First-principles data

[r²SCAN] TcRuB4 [#59]: average volume per atom = 8.9 Å3/atom
[PET-MAD-S 1.6 (machine-learned potential)] CdZn2S3 [I-4m2], -1.5% biaxial strain in the (001) plane: average volume per atom = 21.1 Å3/atom
[r²SCAN] TiRuZn4 [#216]: average volume per atom = 13.6 Å3/atom
[r²SCAN] Zr8CoNi2 [#139]: average volume per atom = 19.8 Å3/atom